At the DFT (PBE) level, Cd5Pt5Sr2 [P-6m2] shows a unit-cell volume (Z = 1) of 259.4 Å³.

According to SevenNet-l3i5 (machine-learned potential), SrNbO3 [P4/mbm] has a unit-cell volume of 136.3 Å³ and a number of atoms in the cell of 10.

According to PET-MAD-S 1.6 (machine-learned potential), vacancy-ordered double perovskite Cl6Cs2Pb [Fm-3m] has a unit-cell volume (Z = 4) of 1172 Å³.

At the r²SCAN+rVV10 level, S4Se3Ta17 [P4/nmm] shows a unit-cell volume (Z = 2) of 853.0 Å³ and a volume per atom of 17.77 Å³.

At the r²SCAN+rVV10 level, Mg4STe3 [Pmn21] shows a unit-cell volume of 484.6 Å³ and a number of formula units Z of 2.

According to PET-OMAD-S (machine-learned potential), Ca3CdF8 [Pm-3m] has a unit-cell volume (12 atoms) of 158.6 Å³.

At the MACE-MPA-0 (machine-learned potential) level, C2LaNb [P4/mmm] shows a unit-cell volume (Z = 1) of 59.58 Å³ and a volume per atom of 14.90 Å³.

According to DFT (PBEsol), CHfNZr [P4/mmm] has a unit-cell volume (Z = 1) of 48.05 Å³ and a volume per atom of 12.01 Å³.

According to DFT (r2SCAN), FeSbSe [P21/c] has a unit-cell volume of 215.8 Å³ and a number of formula units Z of 4.

According to DFT (r2SCAN), Al4Fe2O9 [P-3c1] has a unit-cell volume of 271.5 Å³ and a number of formula units Z of 2.

According to DFT (PBE), BClNa4O3 [P-6m2] has a unit-cell volume (Z = 1) of 143.4 Å³.

At the RPBE level, alpha-Bi shows a unit-cell volume (hexagonal axes) of 234.2 Å³, a number of atoms in the cell of 6 and a volume per atom of 39.04 Å³.

At the DFT (PBE) level, Co4Ga4La3 [Immm] shows a unit-cell volume (Z = 2) of 423.3 Å³.

At the DFT (r2SCAN) level, HoPdSn [P-62m] shows a unit-cell volume (9 atoms) of 192.2 Å³.

According to DFT (r2SCAN), NaO6Te2Y [P21/c] has a unit-cell volume (20 atoms) of 305.8 Å³.

At the PET-OMat-S (machine-learned potential) level, GeO8Zr3 [I-42m] shows a unit-cell volume of 269.8 Å³, a number of formula units Z of 2 and a volume per atom of 11.24 Å³.